First-principles data

## Mg₃V₂O₈ (space group R-3m)
GGA-PBEsol results
cell volume V (hexagonal axes): 434.4 Å³
number of formula units Z: 3

## KEuO₂ (space group R-3m)
MACE-MPA-0 (machine-learned potential) results
cell volume V (hexagonal axes, Z = 3): 208.3 Å³
volume per atom: 17.36 Å³

## Sc2Pd4Al3 (space group Cmce)
r²SCAN results
cell volume V: 595.8 Å³
number of atoms in the cell: 36

## Nb₄WC₂N₃ (space group P-6m2)
mBEEF results
cell volume V: 107.1 Å³
number of atoms in the cell: 10
volume per atom: 10.71 Å³

## cubic perovskite PbSnO₃ (space group Pm-3m)
MS2 results
cell volume V: 67.26 Å³
number of atoms in the cell: 5
volume per atom: 13.45 Å³

## HfSSe (space group P3m1)
PBE+D3(BJ) results
cell volume V: 68.59 Å³
number of atoms in the cell: 3
volume per atom: 22.86 Å³

## MgBe₂P₂ (space group P-3m1)
PET-OMat-S+D3(BJ) (machine-learned potential) results
cell volume V (Z = 1): 68.59 Å³
volume per atom: 13.72 Å³

## ReWCr₁₀ (space group P-1)
HISS results
cell volume V: 141.6 Å³
number of formula units Z: 1
volume per atom: 11.80 Å³